Calculated properties

r2SCAN+rVV10 gives PtTe2 (0001)/LiZn (110) an ideal work of separation of 1.13 J m-2, a shortest nearest-neighbor distance across the interface of 2.61 angstrom and a contact potential difference Φ(PtTe2) − Φ(LiZn) of 0.632 eV.
r2SCAN+rVV10 gives SrMg2Sb2 (10-11)/La2Zr2O7 (110) an ideal work of separation of 0.624 J m-2, a shortest nearest-neighbor distance across the interface of 1.98 angstrom and an interface dipole (ID) of 0.896 eV.
r2SCAN+rVV10 gives SiC (110) (F-43m)/CaPdF6 (12-32) an ideal work of separation of 3.61 J m-2, a shortest nearest-neighbor distance across the interface of 1.46 angstrom and an interface dipole (ID) of -1.23 eV.
r2SCAN+rVV10 gives CsBr (110)/PtS (101) an ideal work of separation of 0.514 J m-2, a shortest nearest-neighbor distance across the interface of 2.67 angstrom and an interface dipole (ID) of -1.61 eV.
r2SCAN+rVV10 gives I41/amd Zr9S2(001) on I41/amd YSi2(103) an ideal work of separation of 3.33 J m-2, a shortest nearest-neighbor distance across the interface of 2.60 angstrom and a contact potential difference Φ(Zr9S2) − Φ(YSi2) of -0.64 eV.
r2SCAN+rVV10 predicts that CaPtF6 (12-32)/PtO2 (010) has an ideal work of separation of 0.55 J m-2, a shortest nearest-neighbor distance across the interface of 2.04 angstrom and an interface dipole (ID) of -0.96 eV.
r2SCAN+rVV10 predicts that Fm-3m Ag(111) on P312 SrGeTeO6(0001) (remark: this method failed a lab check: work of separation) has an ideal work of separation of 0.400 J m-2.
r2SCAN+rVV10 predicts that Rb2S3 (110)/CaF2 (111) has an ideal work of separation of 0.27 J m-2, a shortest nearest-neighbor distance across the interface of 2.80 angstrom and an interface dipole (ID) of -0.20 eV.
r2SCAN+rVV10 predicts that P4/mmm TiAl(110) on F-43m SiC(110) (remark: this method failed a lab check: work of separation) has an ideal work of separation of 3.20 J m-2.
r2SCAN+rVV10 gives R-3m YOF(0001) on P21/m PbTi3O7(001) an ideal work of separation of 1.21 J m-2, a shortest nearest-neighbor distance across the interface of 2.00 angstrom and an interface dipole (ID) of -0.477 eV.
r2SCAN+rVV10 gives BaAg2 (121)/CoSi (100) an ideal work of separation of 1.98 J m-2, a shortest nearest-neighbor distance across the interface of 2.50 angstrom and a contact potential difference Φ(BaAg2) − Φ(CoSi) of -1.96 eV.
r2SCAN+rVV10 predicts that Lu2O3 (110)/ZnTe (110) has an ideal work of separation of 0.56 J m-2, a shortest nearest-neighbor distance across the interface of 1.96 angstrom and an interface dipole (ID) of -1.52 eV.
r2SCAN+rVV10 predicts that Fe (110)/WN (0001), fit 3 has an ideal work of separation of 5.97 J m-2, a shortest nearest-neighbor distance across the interface of 2.41 angstrom and a contact potential difference Φ(Fe) − Φ(WN) of -0.313 eV.
r2SCAN+rVV10 gives Ru (0001) in contact with Ti-terminated Ti2SC (0001) an ideal work of separation of 5.29 J m-2, an effective work of adhesion min(W_sep, 2γ_metal) of 5.29 J m-2, a Young's contact angle of 50.8 deg and an interlayer distance at the interface of 2.28 angstrom.
r2SCAN+rVV10 predicts that P63/mmc Mg(10-11) on Fm-3m Cu(100), fit 4 has an ideal work of separation of 2.46 J m-2, a shortest nearest-neighbor distance across the interface of 2.51 angstrom and a contact potential difference Φ(Mg) − Φ(Cu) of -0.802 eV.
r2SCAN+rVV10 predicts that Co2MnSi (110)/perovskite CaSnO3 (001), fit 2 (remark: this method failed a lab check: work of separation) has an ideal work of separation of 1.70 J m-2.
r2SCAN+rVV10 gives ZrB2 (0001)/FePt (101) an ideal work of separation of 4.88 J m-2, a shortest nearest-neighbor distance across the interface of 2.72 angstrom and a contact potential difference Φ(ZrB2) − Φ(FePt) of -0.05 eV.
r2SCAN+rVV10 gives Fm-3m Al(111) on P-6m2 MoP(0001), fit 4 an ideal work of separation of 4.28 J m-2, a shortest nearest-neighbor distance across the interface of 2.51 angstrom and a contact potential difference Φ(Al) − Φ(MoP) of -0.0880 eV.
r2SCAN+rVV10 gives Pr2O2Te (101)/hexagonal MoTe2 (0001) an ideal work of separation of 0.421 J m-2, a shortest nearest-neighbor distance across the interface of 3.37 angstrom and an interface dipole (ID) of -1.14 eV.
r2SCAN+rVV10 predicts that CdP2 (100)/SnO (001) has an ideal work of separation of 0.47 J m-2, a shortest nearest-neighbor distance across the interface of 3.19 angstrom and an interface dipole (ID) of 0.38 eV.
r2SCAN+rVV10 gives CaBr2 (110)/SnSe (100) (Pnma) an ideal work of separation of 0.188 J m-2, a shortest nearest-neighbor distance across the interface of 3.52 angstrom and an interface dipole (ID) of -0.128 eV.
r2SCAN+rVV10 predicts that MoP (0001)/ZrTe (10-10) has an ideal work of separation of 2.30 J m-2, a shortest nearest-neighbor distance across the interface of 2.66 angstrom and a contact potential difference Φ(MoP) − Φ(ZrTe) of -0.357 eV.
r2SCAN+rVV10 gives Cu2ZnSiS4 (110)/NaI (100) an ideal work of separation of 0.245 J m-2, a shortest nearest-neighbor distance across the interface of 2.75 angstrom and an interface dipole (ID) of 0.512 eV.
r2SCAN+rVV10 gives VB (010)/V (100) an ideal work of separation of 7.25 J m-2, a shortest nearest-neighbor distance across the interface of 2.31 angstrom and a contact potential difference Φ(VB) − Φ(V) of 0.167 eV.